Simulation summary

Calculations on ScZr2Sn (space group #63) with r²SCAN yield a real permittivity ε′ at 633 nm of -0.33 and an imaginary permittivity ε″ at 633 nm of 23.
Calculations on rutile-type nickel(II) fluoride with PBEsol+U (remark: without LO-TO splitting) yield a top zone-centre optical mode of 525 cm⁻¹.
With r²SCAN, we obtain for Sc4SiCSb (space group #63) an interband imaginary permittivity ε″ at 3 eV of 13 and an interband imaginary permittivity ε″ at 5 eV of 8.3.
With HSE, we obtain for the (110) surface of Ag2ZrF6 (space group P42/mnm) (ending in F over 2 F, from the bulk band edges) a surface ionization energy of 8.25 eV.
Calculations on Ti3IrTe6 (space group R-3) with r²SCAN yield a largest sphere-integrated spin magnetisation of 0.56 μB.
Calculations on C12H8CuN6O7 (space group #15) with r2SCAN+rVV10 yield a magnetic moment per atom of 0.03 Bohr magnetons per atom.
Calculations on K3PmTb2Se6 (space group #12) with r2SCAN+rVV10 (remark: 4f levels left out) yield an E_above_hull of 1 meV/atom and a density of 5.01 g cm⁻³.
With GGA-PBEsol, we obtain for Ba2BiSbO6 (space group #148) a ΔHf of -2.17 eV/atom.
With r2SCAN+rVV10 with HSE06 band edges, we obtain for F at the Te position (FTe) in Al2SiTe (space group #122) (remark: further charges may be stable) a (+/-) CTL above the VBM of 1.01 eV and a (+/-) CTL below the CBM of 0.57 eV.
Calculations on MoCo5Ga4 (space group #123) with r²SCAN yield a mean Mo Bader volume of 14.3 Å^3, a mean Co Bader volume of 12.0 Å^3 and a mean Ga Bader volume of 11.5 Å^3.
Calculations on the In0.8125Ga0.1875As0.375P0.625/In0.6875Ga0.3125As0.5625P0.4375 heterojunction on a (001) InP substrate with HSE06 + spin-orbit coupling yield a conduction band step from the first layer to the second layer of -0.075 eV, a valence band step from the second layer to the first layer of -0.096 eV, a computed energy gap of the first layer of 1.055 eV and a computed energy gap of the second layer of 0.884 eV.
Calculations on ScAlCO (space group #186) with strained cells' stresses (r2SCAN) yield a longitudinal elastic constant supplied to AMSET of 356 GPa.
Calculations on Ba8PdPt2Au (space group #10) with r²SCAN yield a gold 5d occupation number per atom of 9.8 and a gold 5d band centre (filled states only, Fermi level at zero) of -4.88 eV.
With r²SCAN, we obtain for ordered Hf0.5Zr0.5 (space group #187) a reflectivity at 450 nm of 58 %, a reflectivity at 550 nm of 63 %, a reflectivity at 633 nm of 59 % and a reflectivity at 650 nm of 58 %.
With r²SCAN, we obtain for neutral interstitial Sn (Sn_{i}) in Zr3Nb2Sn3 (space group #193) (32 atoms/cell) a mean density of states in a window of roughly ±0.4 eV centred on EF of 0.530 states/eV per atom.
Calculations on K3Pb2TaS6 (space group #12) with r2SCAN+rVV10 yield a ΔHf of -1.17 eV/atom.
Calculations on ErCr4Al8 (space group #139) with r²SCAN yield an erbium 5d occupation number per atom of 2.2, an erbium 5d band centre (filled states only, Fermi level at zero) of -2.49 eV, a chromium 3d occupation number per atom of 5.1, a chromium 3d band centre (filled states only, Fermi level at zero) of -2.46 eV, an aluminum 3p occupation number per atom of 2.2 and an aluminum 3p band centre (filled states only, Fermi level at zero) of -3.68 eV.
Calculations on MgGa2V3O8 (space group #12) with HSE yield a magnitude of the largest V magnetic moment within atomic spheres of 1.84 μB.
With r2SCAN+rVV10, we obtain for Sr6PdBi2 (space group #189) a palladium 4d occupation number per atom of 9.7, a palladium 4d band centre (filled states only, Fermi level at zero) of -2.63 eV, a bismuth 6s occupation number per atom of 1.9, a bismuth 6s band centre (filled states only, Fermi level at zero) of -10.85 eV, a bismuth 6p occupation number per atom of 4.9 and a bismuth 6p band centre (filled states only, Fermi level at zero) of -2.35 eV.
Calculations on InAl3Sb3As (space group #156) (ε_biax = +2% in the (11-20) plane, all other strains zero) with r²SCAN yield an average distance from each atom to its closest neighbor of 2.653 Å, a shortest bond length from Sb to its first coordination sphere of 2.690 Å and a longest Sb bond length in the first coordination shell of 2.873 Å.
With r2SCAN+rVV10, we obtain for CsCuS (space group #63) a highest lattice vibrational frequency of 438 cm⁻¹, a highest long-wavelength LO phonon frequency ωLO of 438 cm⁻¹, a DOS-weighted average phonon frequency ωav of 140 cm⁻¹, a θD (from mean phonon frequency) of 269 K, a largest phonon DOS gap of 77 cm⁻¹ and a ZPE of 26.1 meV/atom.
With r2SCAN with HSE06 band edges, we obtain for a C vacancy defect (VC) in rhombohedral boron carbide (space group #166) (position 3a, x/a = 0, y/b = 0, z/c = 0) a (0/-) CTL above the VBM of 1.59 eV and a (0/-) CTL below the CBM of 0.94 eV.
Calculations on C at the O position (CO) in rhodium(III) oxide(II) (4c site (0, 0.55, 0.25)) with r2SCAN with HSE06 band edges (remark: further charges may be stable) yield a full width at half maximum of the emission band at 300 K for hole capture at charge -1 of 0.30 eV.
With r²SCAN, we obtain for gallium metaphosphate (space group #9) (remark: without LO-TO splitting) a top zone-centre optical mode of 1341 cm⁻¹.
Calculations on LaIrSiH (space group P4/nmm) with r²SCAN yield a DOS(EF) of 0.39 per eV per atom.
With r²SCAN, we obtain for Nb9O14 (space group #99) a volume per atom of 12.5 Å³/atom.
Calculations on Li2MgCdSb2 (space group #115) with MACE-MPA-0+D3(BJ) (machine-learned potential) (remark: without LO-TO splitting) yield a top zone-centre optical mode of 312 cm⁻¹.
With r2SCAN with HSE06 band edges, we obtain for HfRu on ZnTe(001) (remark: this method failed its lab check) an n-type barrier height of 0.89 eV and a p-type barrier height of 1.07 eV.
Calculations on the Hf-H pair (Hf_{Al}–H_{i}) in theta-aluminum oxide with HSE yield a metastable (2+/+) CTL above the VBM of 4.67 eV, a metastable (2+/+) CTL below the CBM of 1.90 eV, a metastable (+/0) CTL above the VBM of 2.18 eV and a metastable (+/0) CTL below the CBM of 4.39 eV.
With r²SCAN, we obtain for EuPd2Cu3 (space group P6/mmm) a magnetic moment per atom of 1.14 Bohr magnetons per atom.
With r2SCAN with HSE06 band edges, we obtain for Na at the Ba position (NaBa) in dibarium silicide (space group #62) (4c site (0.15, 0.25, 0.58)) a (0/-) CTL above the VBM of 0.01 eV and a (0/-) CTL below the CBM of 0.30 eV.
With HSE, we obtain for Ba3S4Br2 (space group #15) a computed minimum vertical gap between the valence and conduction bands of 3.45 eV and a computed fundamental gap including spin–orbit effects of 3.29 eV.